Calculated properties

According to DFT (PBEsol), TaMo₂Mn intermetallic (Immm, no. 71) has a cell volume V (8 atoms) of 117.6 Å³. According to HSE06+D3, ZrSSe (Cm) has a cell volume V of 445.0 Å³ and a number of atoms in the cell of 18. According to DFT (PBEsol), Pd₂PtAu intermetallic (P4/mmm, no. 123) has a cell volume V (Z = 1) of 60.87 Å³. According to MACE-MPA-0 (machine-learned potential), Mn₂Fe₃Pt₂Ni₃ intermetallic (P4mm, no. 99) (remark: not the ground state) has a cell volume V of 129.9 Å³ and a number of formula units Z of 1. At the r2SCAN+rVV10 level, LaTiSbS₆ (P2₁/c, no. 14) shows a cell volume V of 847.8 Å³ and a number of atoms in the cell of 36. According to r2SCAN meta-GGA, LiPtBi (F-43m) has a cell volume V (12 atoms) of 253.9 Å³. According to r2SCAN+rVV10, TaIr₃ intermetallic (P6₃/mmc, no. 194) has a cell volume V of 117.5 Å³ and a number of atoms in the cell of 8. According to DFT (PBEsol), the iron nickel carbide Fe₂NiC (Cc, no. 9) has a cell volume V of 152.4 Å³ and a number of formula units Z of 4. At the OFR2 level, SbInO₃ (Cm, no. 8) shows a cell volume V of 157.1 Å³ and a number of formula units Z of 2. At the r2SCAN+rVV10 level, the rubidium scandium neptunium sulfide Rb₂Sc₂NpS₆ (C2/m, no. 12) shows a cell volume V (Z = 2) of 594.0 Å³ and a volume per atom of 27.00 Å³. At the RPBE level, fcc platinum shows a cell volume V of 63.53 Å³, a number of atoms in the cell of 4 and a volume per atom of 15.88 Å³. At the r2SCAN meta-GGA level, RuBe₃ intermetallic (P6₃/mmc, no. 194) shows a cell volume V (8 atoms) of 74.08 Å³. According to r2SCAN meta-GGA, La₄ReSi₅O₁₈ (P1, no. 1) has a cell volume V of 417.8 Å³ and a number of formula units Z of 1. At the DFT (PBEsol) level, zinc rhodium oxide spinel shows a cell volume V of 612.1 Å³, a number of formula units Z of 8 and a volume per atom of 10.93 Å³. According to DFT (PBEsol), gamma-CsPbI3 (Pnma) has a cell volume V of 876.6 Å³ and a number of formula units Z of 4. At the r2SCAN+rVV10 level, NaGeBrF2 (P21/m) shows a cell volume V of 202.0 Å³ and a number of formula units Z of 2. At the r2SCAN meta-GGA level, the lutetium scandium manganese carbide LuScMn₄C₄ (F222, no. 22) shows a cell volume V (40 atoms) of 432.0 Å³. According to PET-OMat-S (machine-learned potential), MnPt₅ intermetallic (Cmmm, no. 65) has a cell volume V of 183.9 Å³ and a number of atoms in the cell of 12. At the PET-OMAD-S (machine-learned potential) level, SrAu5 (P6/mmm) shows a cell volume V of 123.8 Å³ and a number of formula units Z of 1. At the r2SCANh level, Sr2ZrTiO6 (Fm-3m) shows a cell volume V of 517.6 Å³, a number of formula units Z of 4 and a volume per atom of 12.94 Å³. At the MACE-MPA-0 (machine-learned potential) level, Cu₃Sn intermetallic (Pmmn, no. 59) shows a cell volume V of 115.4 Å³ and a number of atoms in the cell of 8. According to r2SCAN meta-GGA, iron telluride (FeTe) (I4̄m2, no. 119) has a cell volume V (Z = 2) of 112.4 Å³. At the DFT (PBEsol) level, the scandium indium nitride Sc₃InN₄ (Pmmn, no. 59) shows a cell volume V of 184.0 Å³, a number of formula units Z of 2 and a volume per atom of 11.50 Å³. At the r2SCAN meta-GGA level, the strontium copper tin germanide Sr₂Cu₄SnGe₃ (P4̄m2, no. 115) shows a cell volume V of 192.6 Å³, a number of formula units Z of 1 and a volume per atom of 19.26 Å³.